DFT results

According to r2SCAN meta-GGA, the Cu 2p core level of CuNbO3F (P-1) (reference: copper, in space group 225) (remark: Divalent Cu's line probably comes out about 2 eV too low, so even the shift's sign may be wrong) has an initial state part of the shift of -0.88 eV.
At the r2SCAN meta-GGA level, the Co 2p core level of BaCoOS (Cmcm) (reference: CoTe2, in space group 164) shows an initial state part of the shift of 0.33 eV.
At the r2SCAN meta-GGA level, the V 2p core level of ZnV2O4 (I41/a) (reference: vanadium, in space group 229) shows an initial state part of the shift of 0.42 eV.